Computed values

- RuPb [Pm3̄m, No. 221]: HSE06 cell volume V (2 atoms) 35.63 Å³
- cubic boron antimonide: GGA-PBEsol cell volume V 143.4 Å³, number of formula units Z 4